Calculated properties

compound  space group  method  volume per atom [Å³ per atom]
BeTe$_{2}$Zn  R3m  r2SCAN+rVV10  25.3